Calculated properties

LaIrGa6 (P4/mmm)
functional: DFT (r2SCAN)
resistivity times mean free path along worst axis: 21.9 ×10⁻¹⁶ Ω m²

Mg2 Sn2 Y1 (P4/mmm)
functional: DFT (r2SCAN)
resistivity times mean free path along worst axis: 24.2 ×10⁻¹⁶ Ω m²

Ga1 Pd1 Pt14 (Amm2)
functional: DFT (r2SCAN)
resistivity times mean free path along worst axis: 16.3 ×10⁻¹⁶ Ω m²

Ru3 Sn6 Sr1 (Cmcm)
functional: DFT (r2SCAN)
resistivity times mean free path along worst axis: 221 ×10⁻¹⁶ Ω m²

Gd1 Pt1 (Pnma)
functional: DFT (r2SCAN)
resistivity times mean free path along worst axis: 23.7 ×10⁻¹⁶ Ω m²
spin polarisation of current: 2 %

Nb1 Pd2 Ta1 (Pmmm)
functional: DFT (r2SCAN)
resistivity times mean free path along worst axis: 7.88 ×10⁻¹⁶ Ω m²

In8 Mg2 Sn1 (C2/m)
functional: DFT (r2SCAN)
resistivity times mean free path along worst axis: 14.1 ×10⁻¹⁶ Ω m²

Al1 Fe3 Ge1 (R-3m)
functional: DFT (r2SCAN)
resistivity times mean free path along worst axis: 59.2 ×10⁻¹⁶ Ω m²

Au2 Cu3 La3 (Cmcm)
functional: DFT (r2SCAN)
resistivity times mean free path along worst axis: 28.5 ×10⁻¹⁶ Ω m²

Ca2MgCu4Ga3 (P-4m2)
functional: DFT (r2SCAN)
resistivity times mean free path along worst axis: 19.4 ×10⁻¹⁶ Ω m²

KCu2Se2 (I4/mmm)
functional: DFT (r2SCAN)
resistivity times mean free path along worst axis: 102 ×10⁻¹⁶ Ω m²

Sm1 Sn1 Zn1 (P6_3/mmc)
functional: DFT (r2SCAN)
resistivity times mean free path along worst axis: 99.0 ×10⁻¹⁶ Ω m²

Ca2Cu2Zn (Immm)
functional: DFT (r2SCAN)
resistivity times mean free path along worst axis: 21.1 ×10⁻¹⁶ Ω m²

Ga2 La3 Rh4 Si2 (Immm)
functional: DFT (r2SCAN)
resistivity times mean free path along worst axis: 33.4 ×10⁻¹⁶ Ω m²
spin polarisation of current: 4 %

Co1 Mn1 (Pmm2)
functional: DFT (r2SCAN)
resistivity times mean free path along worst axis: 17.7 ×10⁻¹⁶ Ω m²
spin polarisation of current: 11 %

TiNb2Si2 (P4/mbm)
functional: DFT (r2SCAN)
resistivity times mean free path along worst axis: 40.3 ×10⁻¹⁶ Ω m²